{"formula": "Sn2O(SO4)", "sg": "P-421c", "case": "interstitial Cu", "xc": "HSE06", "trap level Et − Ev (+2/+1) [eV]": 1.08, "trap depth Ec − Et (+2/+1) [eV]": 3.52, "trap level Et − Ev (+1/-1) [eV]": 3.07, "trap depth Ec − Et (+1/-1) [eV]": 1.52}
{"formula": "P3STe3Y8", "sg": "R-3m", "xc": "r2SCAN+rVV10", "product of resistivity and electron mean free path along the least favourable axis [×10⁻¹⁶ Ω m²]": 76.2}
{"formula": "Mg2MoO8Sc2W", "sg": "C2/m", "case": "+0.75% uniaxial strain along [010]", "xc": "vdW-DF2", "remark": "not the ground state; doubtful: the run may have ended in a false, metastable or unconverged electronic or spin state", "total magnetic moment per atom [μB/atom]": 0.0}
{"formula": "Al2Ca2Ga", "sg": "C2/m", "case": "Li_{Ga}, 1 in 6", "xc": "r2SCAN+rVV10", "electronic DOS in a window of about ±0.4 eV centered on the Fermi energy [states/eV per atom]": 0.475}
{"formula": "Br9Cs3Mg2Pu", "sg": "P-3m1", "xc": "r2SCAN+U", "average partial charge on cesium by Bader partitioning [e]": 0.87, "average partial charge on magnesium by Bader partitioning [e]": 1.72, "average partial charge on plutonium by Bader partitioning [e]": 1.49, "average partial charge on bromine by Bader partitioning [e]": -0.84}
{"formula": "Ba3O7Pt2", "sg": "Cc", "xc": "r²SCAN", "N_5d(EF) of Ba in states/(eV·Ba atom)": 0.037, "N_5d(EF) of Pt in states/(eV·Pt atom)": 0.53, "N_2p(EF) of O in states/(eV·O atom)": 0.21}
{"formula": "BaS16Ti8", "sg": "P-3m1", "xc": "r2SCAN+rVV10", "ε2 at 0.5 eV excluding the intraband (Drude) term": 0.25, "ε2 at 0.75 eV excluding the intraband (Drude) term": 0.49, "ε2 at 1 eV excluding the intraband (Drude) term": 6.5, "ε2 at 1.25 eV excluding the intraband (Drude) term": 6.3, "ε2 at 1.5 eV excluding the intraband (Drude) term": 6.4, "ε2 at 2 eV excluding the intraband (Drude) term": 9.4}
{"formula": "MnNi4", "sg": "Immm", "xc": "r²SCAN", "atomic volume [Å³ per atom]": 11}